{"compound": "Ti-Pd-Al compound Ti6Pd5Al", "space_group": "Immm", "method": "DFT-r2SCAN", "Vzz at the Al nucleus [×10²¹ V/m²]": -1.53, "asymmetry parameter of the electric field gradient at Al": 0.05, "Al NQCC (absolute value) [MHz]": 5.43, "highest ν_NQR(Al) [MHz]": 1.63}
{"compound": "MnRbHP3O10", "space_group": "C2/c", "method": "r2SCAN+U", "electron occupation of the 4p subshell per rubidium atom": 6.0, "occupied Rb 4p band center relative to the valence band maximum [eV]": -9.07, "electron occupation of the 3d subshell per manganese atom": 4.8, "occupied Mn 3d band center relative to the valence band maximum [eV]": -3.71, "electron occupation of the 1s subshell per hydrogen atom": 0.4, "occupied H 1s band center relative to the valence band maximum [eV]": -8.54}
{"compound": "WO2F", "space_group": "Pc", "method": "r2SCAN+U", "energy above the convex hull [meV atom⁻¹]": 0.0, "density [g/cc]": 6.73}
{"compound": "Ba3Bi2ZnO9 (barium bismuth zinc oxide)", "space_group": "P-3m1", "method": "DFT-r2SCAN", "electron occupation of the 3d subshell per zinc atom": 9.9, "EF-referenced center of mass of the occupied Zn 3d partial DOS [eV]": -4.37, "electron occupation of the 2p subshell per oxygen atom": 5.2, "EF-referenced center of mass of the occupied O 2p partial DOS [eV]": -1.68}
{"compound": "Pd-Cu compound Pd3Cu7", "space_group": "C2/m", "method": "DFT-r2SCAN", "free-carrier plasma frequency [eV]": 6.11, "RMS Fermi velocity [×10⁵ m/s]": 7.65, "interconnect figure of merit ρλ [×10⁻¹⁶ Ω m²]": 10.8, "minimum plasma frequency [eV]": 5.69, "maximum plasma energy ħω_p [eV]": 6.56, "ρλ product along the best axis [×10⁻¹⁶ Ω m²]": 9.34}
{"compound": "Mg3Al", "space_group": "P63/mmc", "method": "DFT-r2SCAN", "unscreened free-electron (Drude) plasma energy [eV]": 7.07, "lowest principal unscreened plasma frequency [eV]": 6.90, "lowest plasmon energy [eV]": 12.15, "−ε1/ε2 at 633 nm": 1.7, "solar absorptivity of the opaque material [%]": 14, "visible light transmittance of a 10 nm film [%]": 16}
{"compound": "Hf-Mo compound Hf2Mo", "space_group": "I4/mmm", "method": "DFT-r2SCAN", "heat of formation [eV per atom]": 0.00}
{"compound": "SnPd6TeS", "space_group": "I4mm", "method": "DFT-r2SCAN", "intensity reflection coefficient at 450 nm [%]": 60, "intensity reflection coefficient at 550 nm [%]": 58, "intensity reflection coefficient at 633 nm [%]": 65, "intensity reflection coefficient at 650 nm [%]": 65}
{"compound": "RbF·H2O", "space_group": "Pnma", "system": "holes", "method": "HSE06 + spin-orbit coupling", "remark": "The holes are so heavy that they may hop rather than move in bands, which the calculation assumes", "900 K Seebeck coefficient when doped to 1e+18 carriers per cubic centimeter [μV/K]": 876, "900 K Seebeck coefficient when doped to 1e+19 carriers per cubic centimeter [μV/K]": 678, "900 K Seebeck coefficient when doped to 1e+20 carriers per cubic centimeter [μV/K]": 479, "900 K Seebeck coefficient when doped to 1e+21 carriers per cubic centimeter [μV/K]": 280}
{"compound": "CoRh2Se4", "space_group": "C2/m", "system": "+5.4% shear strain between [001] and [010]", "method": "DFT-HSE06", "calculated E_gap [eV]": 0.00}
{"compound": "Ba2InGe (barium indium germanide)", "space_group": "P21/m", "method": "DFT-r2SCAN", "minimum In–Ge interatomic distance [angstrom]": 2.86, "minimum Ba–Ge interatomic distance [angstrom]": 3.49}
{"compound": "4H-silicon carbide", "system": "B_C, site at 0 0 0.19, multiplicity 2, Wyckoff letter a", "method": "DFT-HSE06", "remark": "further charges may be stable", "zero-phonon line for electron capture in charge state 0 [eV]": 2.51, "E_rel (e⁻ capture at q = 0) [eV]": 0.41, "mean phonon energy Eph for capture of an electron by the 0 charge state [meV]": 87, "HR factor S, lower limit (e⁻ capture, charge state 0)": 4.7, "classical activation energy for non-radiative electron capture by a centre of charge 0 [eV]": 2.71, "emission peak energy for radiative electron capture in charge state 0 [eV]": 2.10}
{"compound": "monazite-type bismuth phosphate", "space_group": "P21/c", "system": "Mg_Bi, defect formation energy minimized over growth conditions", "method": "r2SCAN with HSE06 band edges", "remark": "further charges may be stable", "ΔHf (EF = E_VBM + Eg/2) [eV]": 0.84}
{"compound": "Mg3Te2Cl2", "space_group": "I213", "method": "DFT-PBEsol", "remark": "without LO-TO splitting", "maximum zone-center phonon frequency (no LO-TO splitting) [cm⁻¹]": 333}
{"compound": "BaMg2Al2N4 (barium magnesium aluminum nitride)", "space_group": "Cm", "system": "evaluated at temperature T = 300 K", "method": "DFT-r2SCAN", "cutoff frequency for 50% of the phonon heat transport in 100 nm grains [cm⁻¹]": 176, "cutoff frequency for 90% of the phonon heat transport in 100 nm grains [cm⁻¹]": 386}
{"compound": "Bi2CoO5 (bismuth cobalt oxide)", "space_group": "C2/c", "method": "r2SCAN+U shifted to the HSE06 gap", "calculated E_onset − Eg [eV]": 0.00, "α_dir(589 nm) [per μm]": 14, "maximum theoretical PV efficiency for a 0.5-micrometer-thick absorber (direct absorption only) [%]": 18.7}
{"compound": "SrPd3Si2 (strontium palladium silicide)", "space_group": "P6/mmm", "method": "DFT-r2SCAN", "Vzz at the Sr nucleus [×10²¹ V/m²]": 5.96, "asymmetry parameter of the electric field gradient at Sr": 0.00, "Sr NQCC (absolute value) [MHz]": 44.0, "highest ν_NQR(Sr) [MHz]": 7.33, "Vzz at the Pd nucleus [×10²¹ V/m²]": -1.41, "asymmetry parameter of the electric field gradient at Pd": 0.73}
{"compound": "BiK2YSeS3", "space_group": "Pm", "system": "cell parameters taken from YTl2BiSeS3", "method": "DFT-PBEsol", "softest optical mode frequency at q = 0 (negative if unstable) [cm⁻¹]": 54.63, "mean electronic dielectric constant ε∞": 6.313, "polarization-averaged long-wavelength refractive index": 2.513}
{"compound": "MnPtSe4 (manganese platinum selenide)", "space_group": "C2/m", "system": "evaluated at temperature T = 600 K", "method": "r2SCAN+rVV10", "lattice thermal conductivity κL [W m⁻¹ K⁻¹]": 6.5, "isotopically pure lattice thermal conductivity [W m⁻¹ K⁻¹]": 6.6, "phonon thermal conductivity for a grain size of 100 nm [W m⁻¹ K⁻¹]": 4.8, "lattice thermal diffusivity [mm²/s]": 3.4, "volumetric heat capacity at constant volume [MJ/(m³ K)]": 1.92, "heat-capacity-weighted anharmonic linewidth-to-frequency ratio in percent": 1.4}
{"compound": "CaInF5 (calcium indium fluoride)", "space_group": "Immm", "method": "DFT-r2SCAN", "elastic stiffness C44 [GPa]": 4.3, "elastic stiffness C55 [GPa]": 11.8, "elastic stiffness C66 [GPa]": 25.7}
{"compound": "ScAuSe2", "space_group": "R-3m", "method": "DFT-HSE06", "remark": "doubtful: it includes the strain energy of another functional's geometry", "heat of formation [eV per atom]": -0.99}
{"compound": "Mg-Pt-Ag compound Mg5Pt6Ag", "space_group": "Immm", "method": "DFT-r2SCAN", "electron occupation of the 5d subshell per platinum atom": 9.4, "EF-referenced center of mass of the occupied Pt 5d partial DOS [eV]": -3.02, "electron occupation of the 4d subshell per silver atom": 9.8, "EF-referenced center of mass of the occupied Ag 4d partial DOS [eV]": -4.80}
{"compound": "RbTiSn2Cl8 (rubidium titanium tin chloride)", "space_group": "P-1", "method": "r2SCAN+U+rVV10", "Ti atomic magnetic moment μ(Ti) [Bohr magnetons]": 0.81}
{"compound": "a-Hf0.65Al0.2Si0.15O0.76N0.76", "method": "r2SCAN+rVV10", "remark": "a learned potential made the glass; this method failed its lab check; its conductivities tend to be low", "κAF at room temperature [W m⁻¹ K⁻¹]": 0.763, "thermal diffusivity κ/(ρc) at room temperature [mm²/s]": 0.318}